First-principles data

Crystal, Symmetry, Method, Result
Y2AlCoIr2 intermetallic, "C2/m, no. 12", r2SCAN meta-GGA, unit-cell volume 206.1 Å³; number of atoms in the cell 12
tetragonal YOCl, P4/nmm, r2SCAN meta-GGA, unit-cell volume 101.5 Å³; number of formula units Z 2
Y2CoPt3Si4, P-4m2, GGA-PBEsol, unit-cell volume (Z = 1) 163.1 Å³
scandium gold telluride (ScAuTe2), "R-3m, no. 166", BEEF-vdW, "unit-cell volume (hexagonal axes, Z = 3) 407.7 Å³"
magnesium cadmium nitride (Mg2CdN2), "I4/mmm, no. 139", PET-OMat-S (machine-learned potential), unit-cell volume (Z = 2) 132.7 Å³
LaAu intermetallic, "P6_3/mmc, no. 194", MACE-MPA-0 (machine-learned potential), unit-cell volume (Z = 2) 122.8 Å³
copper silver oxide (CuAgO), "Cmme, no. 67", GGA-PBEsol, unit-cell volume (12 atoms) 175.6 Å³
hafnium tin oxide (HfSnO4), "I4_1/amd, no. 141", r2SCAN meta-GGA, unit-cell volume 309.1 Å³; number of atoms in the cell 24